Calculated properties

Crystal, Symmetry, Theory, Result
AlGaP2, C2/m, PBEsol+D3(BJ), unit cell volume 325.2 Å³; number of formula units Z 4
LiO6OsSc2, P2_1/c, r2SCAN meta-GGA, unit cell volume (Z = 2) 211.1 Å³
HfZr3CN3, Pm-3m, r²SCAN-L, unit cell volume (Z = 1) 97.51 Å³
CHf3Si, Pm-3m, DFT-LDA, unit cell volume (Z = 1) 82.22 Å³
C15 Co2Ta, Fd-3m, "PET-OMat (a learned potential that was trained on PBE), at its own relaxed structure and not DFT's", unit cell volume 303.1 Å³; number of atoms in the cell 24
AlNb, P2_13, WC, unit cell volume (8 atoms) 136.4 Å³
FeO(SO4), P4/n, r2SCAN meta-GGA, unit cell volume 151.9 Å³; number of atoms in the cell 14
AcAgOSe, P4/nmm, HSE06 hybrid DFT, unit cell volume 170.9 Å³; number of formula units Z 2
BeSeTeZn, P3m1, DFT (PBE), unit cell volume 93.05 Å³; number of atoms in the cell 4
CdP2Pb, I-42d, optB88-vdW, unit cell volume (16 atoms) 453.7 Å³
Co3O5Te, P3_121, r²SCAN+U+rVV10, unit cell volume (27 atoms) 312.9 Å³; volume per atom 11.59 Å³
Au6GaZn, Pmmm, DFT (PBEsol), unit cell volume 130.9 Å³; number of atoms in the cell 8
Ba4SrZr5O15, R-3m, r2SCAN meta-GGA, "unit cell volume (hexagonal axes, 75 atoms) 1106 Å³"
P13C2, R-3m, SCAN+rVV10, "unit cell volume (hexagonal axes, Z = 3) 782.0 Å³"
MoNi2, P6/mmm, r2SCAN meta-GGA, unit cell volume 36.03 Å³; number of atoms in the cell 3; volume per atom 12.01 Å³
GeLiNbOs, F-43m, DFT (PBEsol), unit cell volume 225.3 Å³; number of atoms in the cell 16; volume per atom 14.08 Å³
HfO2, C2/m, r2SCAN meta-GGA, unit cell volume 347.9 Å³; number of atoms in the cell 24
Hf4Nb4ZnIn, Cmmm, DFT (PBEsol), unit cell volume (Z = 2) 381.0 Å³
Ba2H6Ni, Cmce, r2SCAN meta-GGA, unit cell volume (Z = 4) 492.8 Å³; volume per atom 13.69 Å³
Si3Sn, P3m1, GFN1-xTB (tight binding), unit cell volume 96.49 Å³; number of formula units Z 1
rock-salt SbY, Fm-3m, optB88-vdW, unit cell volume 237.8 Å³; number of atoms in the cell 8
tetragonal GeO2, -, DFT-LDA, unit cell volume (Z = 2) 55.43 Å³
CaMg30SnO32, P4/mmm, r2SCAN meta-GGA, unit cell volume 622.7 Å³; number of formula units Z 1; volume per atom 9.730 Å³
HfS4Sn, P-4m2, MACE-MPA-0 (machine-learned potential), unit cell volume (Z = 1) 132.5 Å³
SSe5W3, Cm, rev-vdW-DF2, unit cell volume (Z = 2) 368.7 Å³; volume per atom 20.48 Å³
L12 TiAl3, Pm-3m, r2SCAN meta-GGA, unit cell volume 61.89 Å³; number of formula units Z 1
I5LaO16V, P2_1/c, r²SCANh, unit cell volume (Z = 4) 1420 Å³; volume per atom 15.43 Å³
O6ThTiZr, Cm, SevenNet-0 (machine-learned potential), unit cell volume 255.0 Å³; number of formula units Z 2
O6Si2Sn, C2, rigid-ion Morse (force field), unit cell volume 266.9 Å³; number of atoms in the cell 18; volume per atom 14.83 Å³
Ba2O6OsPr, C2/m, r2SCAN meta-GGA, unit cell volume 313.6 Å³; number of atoms in the cell 20
Ge2HfTa2, P4/mbm, SCAN+rVV10, unit cell volume (10 atoms) 166.2 Å³
Cl4F6O2, P-1, r²SCAN+rVV10, unit cell volume (12 atoms) 205.1 Å³